Calculated properties

DFT-r2SCAN gives Ba2InBSe5 in No. 26 a unit cell volume (Z = 2) of 547.2 Å³.

PET-OMAD-S (machine-learned potential) predicts that Ga10AlSbP12 in P1 has a unit cell volume (24 atoms) of 497.7 Å³ and a volume per atom of 20.74 Å³.

SevenNet-0 (machine-learned potential) gives TiMn2Al in No. 225 a conventional cell volume of 211.3 Å³, a number of atoms in the cell of 16 and a volume per atom of 13.21 Å³.

HSEsol predicts that Au20Te3S7 in No. 1 has a conventional cell volume of 767.4 Å³ and a number of formula units Z of 1.

DFT-r2SCAN gives Ca3Bi2O in No. 63 a volume of the unit cell of 641.8 Å³ and a number of formula units Z of 4.

DFT-r2SCAN predicts that K2ThCu2S4 in No. 12 has a conventional cell volume of 416.6 Å³ and a number of formula units Z of 2.

DFT-r2SCAN gives Ta4Ni25 in No. 217 a cell volume V (58 atoms) of 660.0 Å³.

DFT-r2SCAN gives SrRhIr2Ga4 in No. 166 a unit cell volume (hexagonal axes, 24 atoms) of 425.3 Å³.

MS-PBEl predicts that Nb6CuP2 in No. 189 has a unit cell volume of 143.0 Å³ and a number of formula units Z of 1.

DFT-PBE predicts that CeW4B5 in Cmcm has a conventional cell volume of 480.8 Å³, a number of atoms in the cell of 40 and a volume per atom of 12.02 Å³.

DFT-PBEsol predicts that Hf3MoN2 in Amm2 has a unit cell volume of 171.2 Å³ and a number of atoms in the cell of 12.

PET-OMat-S (machine-learned potential) gives BaMgBiH in No. 129 a unit-cell volume of 216.4 Å³ and a number of atoms in the cell of 8.

DFT-PBEsol predicts that InSb-I has a unit cell volume of 275.2 Å³, a number of formula units Z of 4 and a volume per atom of 34.41 Å³.

DFT-r2SCAN predicts that La2ZnO4 in Pnma has a unit-cell volume (28 atoms) of 482.4 Å³ and a volume per atom of 17.23 Å³.

DFT-PBEsol predicts that GdFe2 in No. 216 has a unit cell volume of 361.8 Å³, a number of formula units Z of 8 and a volume per atom of 15.07 Å³.

DFT-r2SCAN predicts that LiCdP in No. 166 has a conventional cell volume (hexagonal axes, Z = 6) of 343.9 Å³ and a volume per atom of 19.11 Å³.

GAM gives SrGeS2 in No. 123 a unit cell volume of 102.0 Å³ and a number of atoms in the cell of 4.

DFT-r2SCAN gives HfTaCu in No. 129 a unit cell volume (Z = 2) of 104.5 Å³ and a volume per atom of 17.41 Å³.

DFT-PBE gives LiSrTiH6 in F-43m a unit cell volume (36 atoms) of 451.5 Å³.

DFT-HSE06 predicts that BaCu3S3 in No. 223 has a volume of the conventional unit cell (14 atoms) of 274.7 Å³ and a volume per atom of 19.62 Å³.

r2SCAN+U gives ZnCoTe2O6 in No. 4 a unit cell volume of 291.8 Å³ and a number of atoms in the cell of 20.

DFT-r2SCAN gives HfZr4N in C2/c a unit cell volume of 478.1 Å³ and a number of atoms in the cell of 24.

DFT-HSE06 predicts that NaMnF5 in No. 71 has a volume of the unit cell of 196.1 Å³, a number of formula units Z of 2 and a volume per atom of 14.01 Å³.

PET-OMat-S (machine-learned potential) predicts that Li2PbGeS3Se in No. 9 has a unit cell volume of 715.3 Å³ and a number of atoms in the cell of 32.

PW91 predicts that AgAsO2 in C2 has a volume of the unit cell (16 atoms) of 279.7 Å³ and a volume per atom of 17.48 Å³.

DFT-r2SCAN gives USbAs in P4/nmm a unit cell volume of 149.4 Å³ and a number of atoms in the cell of 6.

rSCAN predicts that Ta2NbGe6 in No. 21 has a volume of the unit cell (Z = 2) of 290.2 Å³ and a volume per atom of 16.12 Å³.

r2SCAN+rVV10 gives BaGe2Te3Se2 in No. 227 a unit cell volume (Z = 16) of 4146 Å³.

PBE+D3 predicts that Ca2P in No. 166 has a cell volume V (hexagonal axes, Z = 3) of 304.7 Å³.

r2SCAN+rVV10 gives K2CeBr4Cl2 in No. 12 a conventional cell volume (18 atoms) of 587.2 Å³.

DFT-r2SCAN gives La2Mg3N4 in C2/c a cell volume (Z = 4) of 539.3 Å³.

DFT-r2SCAN gives TaCuAu2 in No. 99 a unit cell volume (Z = 1) of 64.24 Å³.